DFT results

Task: estimate the r2SCAN meta-GGA result for InTiN2 (P3).
Answer: conventional cell volume (72 atoms) 932.4 Å³

Q: What does DFT (PBEsol) give for Ga2S2Te (I41md)?
A: The volume of the unit cell is 502.4 Å³ and the number of atoms in the cell is 20.

Q: What does r²SCAN+rVV10 give for ZnSn2Sb2 (Cmc21)?
A: The conventional cell volume (Z = 8) is 1272 Å³.

Q: What does MACE-MPA-0 (machine-learned potential) give for In3Ga3N4Sb2 (Cm)?
A: The cell volume (24 atoms) is 448.2 Å³.

Task: estimate the PET-OMat-S (machine-learned potential) result for Ba6NiZn intermetallic (P-31c).
Answer: conventional cell volume 826.0 Å³ and number of atoms in the cell 16

Q: What does SOGGA give for AuGeP (P3m1)?
A: The cell volume (Z = 1) is 50.64 Å³.

Task: estimate the DFT (PBEsol) result for InLiGeS4 (I-4).
Answer: unit cell volume 326.8 Å³ and number of formula units Z 2

Q: What does r2SCAN meta-GGA give for NdOsO4 (neodymium osmium oxide) (Pna2_1)?
A: The cell volume V (Z = 8) is 619.7 Å³ and the volume per atom is 12.91 Å³.

Task: estimate the DFT (PBEsol) result for Zr7NbN8 (zirconium niobium nitride) (C2/m).
Answer: unit cell volume 371.8 Å³, number of formula units Z 2 and volume per atom 11.62 Å³

Task: estimate the MACE-MPA-0 (machine-learned potential) result for Ni7Sn (Fm-3m).
Answer: unit cell volume (32 atoms) 381.4 Å³

Task: estimate the r²SCAN+U result for Cd2CoO4 (cadmium cobalt oxide) (Fd-3m).
Answer: unit cell volume (56 atoms) 709.0 Å³

Task: estimate the rVV10 result for La2CCl2 (P-3m1).
Answer: unit cell volume 131.3 Å³ and number of atoms in the cell 5

Task: estimate the r2SCAN meta-GGA result for CsClF (I4/mmm).
Answer: cell volume V (Z = 4) 344.2 Å³ and volume per atom 28.69 Å³

Q: What does r2SCAN meta-GGA give for Cu12Zn3Si (copper zinc silicide) (P4/mmm)?
A: The conventional cell volume is 189.3 Å³ and the number of atoms in the cell is 16.

Q: What does SCAN give for TaP (P-6m2)?
A: The unit cell volume (Z = 1) is 31.11 Å³.

Q: What does r²SCAN+rVV10 give for CuPtSe2 (copper platinum selenide) (P2_1/m)?
A: The unit-cell volume is 1510 Å³, the number of formula units Z is 20 and the volume per atom is 18.87 Å³.

Q: What does r²SCAN+rVV10 give for CsAg2Bi (I41/amd)?
A: The unit-cell volume (16 atoms) is 631.0 Å³.

Task: estimate the SOGGA11 result for MgCd2SSe2 (Cmc21).
Answer: volume of the conventional unit cell (24 atoms) 687.9 Å³ and volume per atom 28.66 Å³

Task: estimate the r2SCAN meta-GGA result for ThPtGa intermetallic (P-62m).
Answer: unit cell volume (9 atoms) 191.2 Å³ and volume per atom 21.25 Å³

Task: estimate the DFT (PBEsol) result for KRbAu2O4 (potassium rubidium gold oxide) (Amm2).
Answer: conventional cell volume 329.3 Å³, number of formula units Z 2 and volume per atom 20.58 Å³

Task: estimate the r2SCAN meta-GGA result for LaYRh4In2 (P-6m2).
Answer: unit cell volume (Z = 1) 160.0 Å³ and volume per atom 20.00 Å³

Q: What does r²SCAN+rVV10 give for ThCl2F2 (C2/m)?
A: The cell volume V is 406.8 Å³ and the number of formula units Z is 4.

Q: What does SevenNet-0 (machine-learned potential) give for Tb2BiO2 (terbium bismuth oxide) (I4/mmm)?
A: The cell volume V (Z = 2) is 208.0 Å³.

Task: estimate the r2SCAN meta-GGA result for Ti2Bi intermetallic (I4_1/acd).
Answer: volume of the unit cell 1022 Å³, number of formula units Z 16 and volume per atom 21.30 Å³

Task: estimate the DFT (PBEsol) result for Bi4SSe5 (C2/m).
Answer: cell volume V 588.5 Å³, number of formula units Z 2 and volume per atom 29.43 Å³

Task: estimate the EAM (force field) result for Ni2Co3 intermetallic (I4/mmm).
Answer: cell volume V (10 atoms) 110.7 Å³

Task: estimate the PET-OMAD-S (machine-learned potential) result for Mg3HgO4 (magnesium mercury oxide) (P3m1).
Answer: cell volume (8 atoms) 104.9 Å³ and volume per atom 13.11 Å³

Q: What does PBE+D3 give for cubic perovskite thallium manganese chloride (Pm-3m) (remark: D3 may have made this false)?
A: The cell volume V (Z = 1) is 127.6 Å³.

Q: What does r2SCAN meta-GGA give for PdAu3Cu2Sn8 (Pm)?
A: The unit cell volume is 310.9 Å³ and the number of atoms in the cell is 14.

Task: estimate the DFT (PBEsol) result for NbRh2Al intermetallic (Fm-3m).
Answer: unit cell volume (Z = 4) 236.4 Å³

Task: estimate the SevenNet-0 (machine-learned potential) result for Mg2Zr3O8 (C2/m).
Answer: unit cell volume 347.6 Å³ and number of formula units Z 2

Task: estimate the r2SCAN meta-GGA result for NaRhS2 (P-3m1).
Answer: unit cell volume 70.97 Å³ and number of formula units Z 1